Calculated properties

AM05 predicts that HgIrLi2 (I4/mmm, tetragonal) (remark: doubtful) has a ⟨vF⟩ of 6.148 10⁵ m/s. r2SCAN+U predicts that CrS2IO8 (C2/m, monoclinic) has a [101]-direction electron mass of 0.48 mₑ and an electron mass parallel to the b-axis of 1.4 mₑ. r2SCAN predicts that Sc2Zr3 (R-3m, rhombohedral) has an elastic constant C11 of 123 GPa, an elastic constant C12 of 52.4 GPa, an elastic constant C13 of 40.3 GPa, an elastic constant C33 of 131 GPa, an elastic constant C44 of 24.2 GPa and an elastic constant C14 of -15.8 GPa. r2SCAN+U predicts that NaMnAm3Ti3O12 (P1, triclinic) (remark: One compound that might be among its lowest competing phases, Na5Mn6Am11Ti10O48 (structure by analogy, space group P1, with 80 atoms in its primitive cell), went uncalculated, so the energy above the hull may be too low) has a convex hull distance ΔE_hull of 26 meV/atom. r2SCAN predicts that LuMoO4Cl (P-1, triclinic) has a vibrational Helmholtz energy A_vib at 50 K of 62 meV/atom, a vibrational Helmholtz energy A_vib at 100 K of 59 meV/atom, a vibrational Helmholtz energy A_vib at 200 K of 46 meV/atom, a vibrational Helmholtz energy A_vib at 298 K of 25 meV/atom, a vibrational Helmholtz energy A_vib at 600 K of -78 meV/atom and a vibrational Helmholtz energy A_vib at 1000 K of -269 meV/atom. r2SCAN+rVV10 shifted to the HSE06 gap gives C2H5Cd2N5O8S2 (P-1, triclinic) a RI at 589 nm (vibration direction 22° from a) of 1.63, a refractive index at 589 nm nearly normal to the ab plane of 1.77 and a n(589 nm) at 8° from the b axis of 1.78. r2SCAN gives SrIr2Ga2B (P4/mmm, tetragonal) a magnitude of the Ga quadrupole coupling constant of 9.62 MHz, a highest Ga NQR frequency of 4.81 MHz, an EFG Vzz (B) of 2.25 ×10²¹ V/m², a B quadrupolar asymmetry parameter ηQ of 0.00, a magnitude of the B quadrupole coupling constant of 2.21 MHz and a highest B NQR frequency of 1.11 MHz. r2SCAN+rVV10 predicts that Li2HfBr6 (P-31c, trigonal) has a conduction-band effective mass of 3.30 mₑ. HSE06+D3(BJ) gives Si3GeS6Se2 (P1, triclinic) a theoretical bandgap energy of 2.93 eV. r2SCAN gives NaLa2TaO6 (P21/c, monoclinic) a percent a-axis strain at 1% volumetric strain of 0.25, a Δb/b (%) per 1% ΔV/V of 0.31 and a % change in c per 1% change in cell volume of 0.37. r2SCAN with HSE06 band edges gives Gd on an AlSb(110) substrate (remark: this method failed a lab check: a barrier's change between two contacts on one III–V crystal; this method failed a lab check: a barrier's change between two nitrides or other such compounds on Si or Ge; 4f levels left out) a ΦBn of 0.79 eV and a ΦBp of 0.79 eV. r2SCAN gives RbKCaSnO4 (P2/m, monoclinic) (ε_biax = +1.5% in the (001) plane) a longest Rb bond length in the first coordination shell of 2.958 angstrom and a lattice strain perpendicular to the (001) planes of -0.772 %. r2SCAN+rVV10 predicts that CsAgBiBr5 (C2/c, monoclinic) has an average net Bader charge per Cs atom of 0.86 e, an average net Bader charge per Ag atom of 0.50 e, an average net Bader charge per Bi atom of 1.53 e and an average net Bader charge per Br atom of -0.58 e. r2SCAN gives ZrMnB4 (Pbam, orthorhombic) a ρλ product along the least favorable axis of 35.6 ×10⁻¹⁶ Ω m². r2SCAN gives V8Mo4Cr (C2/m, monoclinic) a lattice constant a of 9.031 angstrom, a unit cell dimension b of 4.306 angstrom, a unit-cell edge length c of 9.793 angstrom, a ρ_calc of 7.827 g/cm³, a mean nearest-neighbor separation of 2.549 angstrom and an angle β between the conventional lattice vectors a and c of 110.0 deg. HSE06 gives a H interstitial (H_i) in amorphous Hf12.5Al25O62.5 (site average) (remark: this method missed its lab check; a learned potential made the glass; only 3 of 12 sites gave a value) a vertical level position in the gap measured from EV, charge change 0 to +1 of 3.08 eV and an unrelaxed charge transition level, energy below E_CBM, 0 → +1 in the 0 geometry of 2.60 eV. r2SCAN+rVV10 predicts that C13H15Cl2NO2 (P-1, triclinic) has a n(N 2p) per atom summed over filled states of 3.4, a nitrogen 2p band centre (filled states only, valence band top at zero) of -7.05 eV, a n(Cl 3p) per atom summed over filled states of 5.4 and a chlorine 3p band centre (filled states only, valence band top at zero) of -2.03 eV. LDA predicts that BiSeBr (P21/m, monoclinic) has a max. Γ phonon freq. (computed cell) of 183.6 cm^-1. revTPSS predicts that BaRu2SiP (I4mm, tetragonal) has a near-Fermi-level density of states (DOS, window half-width ≈ 0.2 eV) of 0.407 states/eV per atom. HSE06 gives the complex formed by N substituting for O and Sr substituting for La (NO–SrLa) in hexagonal La2O3 (remark: N_O–Sr_La(+6) may not be converged; shallow levels aren't counted) an upper limit of the stable charge-state range of 6 e. r2SCAN predicts that beta-LiUO2(AsO4) (P-1, triclinic) has a highest polar LO phonon frequency of 971 cm^-1. r2SCAN+rVV10 gives HgScI3 (C2/m, monoclinic) a convex hull distance ΔE_hull of 95 meV/atom, an E_coh per atom of 2.92 eV/atom, a ρ_calc of 5.07 g/cm³ and a formation energy with SOC of -1.023 eV/atom. r2SCAN+rVV10 with HSE06 band edges gives a C vacancy defect (VC) in C10H8CdN6S2 (Cmce, orthorhombic) (16g, (x, y, z) = (0.17, 0.17, 0.15), μi fixed by the compound's decomposition phases) (remark: further charges may be stable; Its formation energy is below zero at every Fermi level, so either the crystal takes up this defect in bulk, or a competing phase that would limit it isn't listed) a defect formation energy at mid-gap of -0.33 eV. r2SCAN predicts that ScTiMn4 (F-43m, cubic) (remark: doubtful; without LO-TO splitting) has a highest-frequency Γ mode without LO–TO splitting of 344 cm^-1.